Computed values

monoclinic PaRbCs$_2$O$_4$ (space group No. 10) / DFT-r2SCAN / energy above the convex hull 7 meV/atom / cohesive energy (E$_{coh}$) 5.05 eV per atom / volumetric mass density 6.11 g/cm^3 / energy of formation including the spin-orbit interaction -2.579 eV per atom
rhombohedral SrLiTeBr (space group No. 166) / r2SCAN+rVV10 / electron occupation of the 5s subshell per tellurium atom 1.8 / centroid of the occupied Te 5s PDOS (E$_{VBM}$ = 0) -9.56 eV / electron occupation of the 5p subshell per tellurium atom 5.4 / centroid of the occupied Te 5p PDOS (E$_{VBM}$ = 0) -1.08 eV / electron occupation of the 4p subshell per bromine atom 5.7 / centroid of the occupied Br 4p PDOS (E$_{VBM}$ = 0) -2.76 eV
cubic In$_8$As$_7$P (space group No. 216), electron self-trapping / r2SCAN+rVV10 (remark: no self-trapped carrier was found) / self-trapping energy 0.00 eV
NbFeNi2 (space group I4/mmm) / DFT-r2SCAN / ħω_p 4.50 eV / RMS Fermi velocity 3.96 ×10⁵ m/s / λ × ρ$_0$ 10.7 ×10⁻¹⁶ Ω m² / smallest principal plasma frequency 3.91 eV / largest principal value of ω$_p$ 4.78 eV / electrical resistivity times electron mean free path (ρ·λ) for transport along the best axis 9.68 ×10⁻¹⁶ Ω m²
cubic Sn$_{12}$Ni$_4$Ba (space group No. 204) / DFT-r2SCAN / bulk modulus K 73 GPa
monoclinic ScRhBr$_6$ (space group No. 5) / LC-ωPBE / calculated VBM–CBM gap 8.18 eV
MgPdPt4 (space group P21/m) / DFT-r2SCAN / Pd 4d projected DOS at the Fermi level (states/eV per Pd atom) 0.98 / Pt 5d projected DOS at the Fermi level (states/eV per Pt atom) 1.16
monoclinic PuLa$_2$Cs$_3$Te$_6$ (space group No. 12) / r2SCAN+rVV10 / avg. Bader charge (Cs) 0.76 e / avg. Bader charge (La) 1.76 e / avg. Bader charge (Pu) 1.64 e / avg. Bader charge (Te) -1.24 e
tetragonal Au$_4$NbTi (space group No. 123) / DFT-r2SCAN / local magnetic moment on Ti 0.81 Bohr magnetons / local magnetic moment on Nb 0.04 Bohr magnetons
tetragonal AlGa$_5$Ti$_4$ (space group No. 83) / DFT-r2SCAN / V/N 15.4 Å³/atom
tetragonal In$_6$Rh$_4$La (space group No. 121), (001) face, 14.9 Å film / DFT-r2SCAN / average nearest-neighbor distance ⟨d$_{NN}$⟩ 2.657 Å / film thickness (nucleus to nucleus) 13.66 Å / minimum interatomic distance 2.584 Å
tetragonal Zr$_4$Sc$_5$ (space group No. 139) / DFT-r2SCAN (remark: metallic, and in good metals electrons carry most of the heat) / Pugh's ductility index (B/G) 2.22 / longitudinal speed of sound 4.75 km/s / speed of sound (transverse waves) 2.52 km/s / Debye velocity 2.82 km/s / θ$_{Debye}$ 291 K / κ$_L$,min 0.66 W m-1 K-1
trigonal RuEuTeO$_6$ (space group No. 163) / DFT-r2SCAN / EFG V$_{zz}$ (O) -9.90 ×10²¹ V/m² / electric field gradient asymmetry η at the oxygen nucleus 0.92 / size of the O NMR quadrupolar coupling C$_Q$ 6.13 MHz / frequency of the uppermost O NQR line 1.64 MHz
triclinic C$_{17}$H$_9$Cl$_2$NO$_3$Pb (space group No. 2) / r2SCAN+rVV10 / energy separation ΔE to the next valence band 0.03 eV
orthorhombic NbInF$_8$ (space group No. 38) / GW (G0W0@PBEsol) / calculated minimum direct band gap 7.348 eV / median optical excitation energy 14.66 eV
tetragonal MnTl$_2$GeTe$_4$ (space group No. 121) / DFT-r2SCAN / volumetric mass density 6.75 g/cm^3 / cohesive energy (E$_{coh}$) 2.90 eV per atom
Mg14CoVO16 (space group Pmmm) / r2SCAN+U shifted to the HSE06 gap / n (E ∥ a, λ = 589 nm) 1.77 / real part of the refractive index for E ∥ b at 589 nm 1.75 / refractive index at 589 nm for light polarized along c 1.93
orthorhombic Cu$_2$GeTeS$_2$ (space group No. 44) / DFT-r2SCAN / rate of change of the band gap with pressure 13.8 meV/GPa / calculated ∂E$_g$/∂(ln V) -0.98 eV / calculated direct band gap deformation potential ∂E$_g$,dir/∂ln V -3.90 eV / bulk modulus B 70.9 GPa
cubic PtScRa$_2$O$_6$ (space group No. 225), Cl$_{O}$ center, 1 in 24 / HSE12s (remark: doubtful: the cell isn't fully relaxed) / electronic DOS in a window of about ±0.4 eV centered on the Fermi energy 0.363 states/eV per atom
AlB2-type TiB$_2$ (space group No. 191) / DFT-r2SCAN / bulk modulus K 260 GPa [lab value: bulk modulus 244 GPa]
tetragonal MnRb$_2$I$_2$Cl$_4$ (space group No. 139) / r2SCAN+U+rVV10 / V/N 30.7 Å³/atom
rhombohedral Cu$_3$InO$_2$ (space group No. 166) / MACE-MPA-0 (machine-learned potential) (remark: without LO-TO splitting) / highest phonon wavenumber at q = 0 (without LO–TO splitting) 610 cm⁻¹
trigonal BiNi$_2$Mg (space group No. 147) / r2SCAN+rVV10 / V/N 17.6 Å³/atom
hexagonal NiPdCo$_2$ (space group No. 187) / DFT (LDA) (remark: doubtful: it includes the strain energy of another functional's geometry) / formation energy 0.13 eV per atom